Crystal	Symmetry	Case	Method	Remark	Highest zone-center phonon [cm⁻¹]
La4Ga2O9 cuspidine	-	-	DFT-r2SCAN	without LO-TO splitting	768
La2Si3O9	P63/m, no. 176	-	DFT-r2SCAN	without LO-TO splitting	1079
ZrCu2Ni2Ga	Imm2, no. 44	-	DFT-r2SCAN	without LO-TO splitting	367
CsSbS6	P21/c, no. 14	-	r2SCAN+rVV10	without LO-TO splitting	487
WIn2SbO8	Cmmm	-	DFT-HSE06	without LO-TO splitting	822
Hf2Zr2C	P-3m1	-	HSEsol	without LO-TO splitting	591
NbIrCoAl	F-43m, no. 216	-	DFT-r2SCAN	without LO-TO splitting	299
ScAlN2	P4/nmm	at 3 GPa	DFT-r2SCAN	without LO-TO splitting	814
In3As2	R-3m	-	DFT-r2SCAN	without LO-TO splitting	152
C7H6FNO4	C2/c, no. 15	-	r2SCAN+rVV10	without LO-TO splitting	3208
CBrN	Pmmn, no. 59	P = 1.5 GPa	r2SCAN+D3(BJ)	without LO-TO splitting	2249
CaNiCl4	I4/mcm, no. 140	-	MACE-MPA-0 (machine-learned potential)	without LO-TO splitting	286
V3C2N	Immm, no. 71	+1.5% biaxial strain parallel to (001), zero out-of-plane strain	MACE-MPA-0 (machine-learned potential)	without LO-TO splitting	651
Th2N2Se	P-3m1, no. 164	-	DFT-r2SCAN	without LO-TO splitting	490
matlockite-type BiOCl	-	-	LAK	without LO-TO splitting	476
ordered Mg0.4Hg0.2Zn0.4S	I-4m2, no. 119	P = 1.5 GPa	DFT-PBEsol	without LO-TO splitting	397